DFT results

Zr(AsO4)F in C2/m
functional: DFT-r2SCAN
optical dielectric constant: 3.48
ε0 − ε∞: 9.00
refractive index: 1.86
optical anisotropy Δn: 0.053
normal-incidence reflectance below the band gap: 0.091
αel: 9.82 Å³ per formula unit

C12H19NNiSi in P-1, #2
functional: r²SCAN+rVV10
E_hull: 194 meV per atom
cohesive energy: 4.52 eV/atom
mass density: 1.41 g/cc

Ti2Fe4GaAl in P4/mmm, #123
functional: r²SCAN + spin-orbit coupling
m_orb(Fe) for M ∥ [1 −1 0]: 0.027 μ_B

CuZn2AlS4 in I-4, #82
functional: DFT-r2SCAN
calculated VBM–CBM gap: 2.18 eV

FeAl(BO3)2 in R-3, #148
functional: r²SCAN+U
15 component of the elastic stiffness tensor in Voigt notation: -9.1 GPa

LaZrNbN3 in P21/m, #11
functional: DFT-r2SCAN
mean interband ε″ (800–2500 nm): 16

GaSb, Be_i migration, +2 charge state
functional: DFT-HSE06
remark: r2SCAN's barrier changed by +0.40 eV from the smaller supercell to the larger, so it may not be converged in the cell's size
3D migration barrier: 0.35 eV

Sr3YPt8 in R3m, #160
functional: DFT-r2SCAN
ε″ (interband, 0.5 eV): 34
ε″ (interband, 0.75 eV): 26
ε″ (interband, 1 eV): 26
ε″ (interband, 1.25 eV): 25
ε″ (interband, 1.5 eV): 33
ε″ (interband, 2 eV): 21

NbSbO4 in Pna21, #33
functional: DFT-r2SCAN
hole–LO-phonon Fröhlich coupling αh: 4.87
hole polaron stabilization energy: 352 meV
average ħω_LO: 66 meV

SrPd2(111) on HfSe2(0001)
functional: r²SCAN+rVV10 with HSE06 band edges
remark: this method failed a lab check: a barrier's change between two metals on one substrate
n-SBH: 0.17 eV
p-SBH: 0.83 eV

Pb2YSbO6 in C2/c, #15
functional: DFT-r2SCAN
modulus of the antimony nuclear quadrupole coupling e²Qq/h: 45.6 MHz
highest ν_NQR(Sb): 13.5 MHz

GaAlPAs in R3m, #160, -3% uniaxial deformation along [0001], cell otherwise fixed
functional: DFT-r2SCAN
lowest optical-branch frequency at the BZ center (negative for an imaginary mode): 74.65 cm-1

Ho2O2(SO4) in C2/c, #15, electron transport
functional: r²SCAN + spin-orbit coupling
S (600 K, doping 1e+18 cm⁻³): -612 uV/K
S (600 K, doping 1e+19 cm⁻³): -414 uV/K
S (600 K, doping 1e+20 cm⁻³): -224 uV/K
S (600 K, doping 1e+21 cm⁻³): -67 uV/K

wurtz-stannite Cu2CdSnS4
functional: DFT-r2SCAN
bulk elastic modulus: 71 GPa

T′-La2PdO4 in I4/mmm
functional: vdW-DF2
calculated VBM–CBM gap: 0.00 eV

Ta3S2 in Aem2
functional: DFT-r2SCAN
G: 76.1 GPa
E: 191 GPa
Poisson's coefficient ν: 0.25
mass density: 11 g/cc
bulk modulus of elasticity: 126 GPa
universal anisotropy index (5G_V/GR + KV/KR − 6): 0.17

EuNbO3 in Imma, #74
functional: DFT-r2SCAN
electronic density of states at the Fermi level N(EF): 0.33 per eV per atom

Ba2LaSbO6 in C2/m, #12, holes
functional: r²SCAN + spin-orbit coupling
remark: The holes are so heavy that they may hop rather than move in bands, which the calculation assumes
S (600 K, doping 1e+18 cm⁻³): 846 uV/K
S (600 K, doping 1e+19 cm⁻³): 648 uV/K
S (600 K, doping 1e+20 cm⁻³): 449 uV/K
S (600 K, doping 1e+21 cm⁻³): 250 uV/K

MgBeSe2 in Cm, #8
functional: DFT-r2SCAN
E_hull: 60 meV per atom
cohesive energy: 3.79 eV/atom
mass density: 3.71 g/cc

FeSi in P21/c
functional: DFT-r2SCAN
net magnetic moment μ: 0.00 μB/atom
lab value: FeSi (phase not stated): saturation moment per atom = 0.1 μB (5 K, disordered alloy, per Fe atom, magnetisation measurements)

Ti5FeSb3 in P63/mcm, #193, (0001) slab
functional: DFT-r2SCAN
remark: perhaps lowered by a distortion
specific surface energy: 1.30 J m-2

Zr8C4O in P-4m2, #115
functional: rSCAN
remark: doubtful: it includes the strain energy of another functional's geometry
enthalpy of formation: -1.13 eV/atom

Rb2NiOsO6 in P-3m1
functional: r²SCAN+U
E_hull: 158 meV per atom
mass density: 5.36 g/cc
ΔHf (incl. SOC): -1.359 eV/atom

Y6SbP2S3 in P-1, #2, Se_S (site 2 of 2), substituted fraction x = 1/9
functional: DFT-HSE06
density of states within about 0.4 eV of the Fermi energy: 0.269 states/eV per atom